First-principles data

[r2SCAN+rVV10] LaSnTe [I4/mmm]: unit-cell volume = 377.2 Å³, number of atoms in the cell = 12
[AM05] VCr₇ [I4/mmm]: unit-cell volume = 180.4 Å³, number of formula units Z = 2
[DFT-r2SCAN] Lu2Hf2TaAg3 [P4/mmm]: unit cell volume (8 atoms) = 166.7 Å³
[r2SCAN+rVV10] Cs₁₀Ge₄Te₃ [P4̄2m]: conventional cell volume = 806.8 Å³, number of formula units Z = 1
[DFT (LDA)] InZnI₃ [C2/m]: volume of the unit cell (Z = 4) = 691.7 Å³, volume per atom = 34.59 Å³
[sX-LDA] TiTa₃ [Fm3̄m]: conventional cell volume (Z = 4) = 270.5 Å³
[DFT-r2SCAN] ZrPtPdZn [I4̄m2]: volume of the conventional unit cell (8 atoms) = 129.0 Å³, volume per atom = 16.12 Å³
[mBEEF] pyrite-type TiO₂ [Pa3̄]: unit-cell volume = 115.1 Å³, number of formula units Z = 4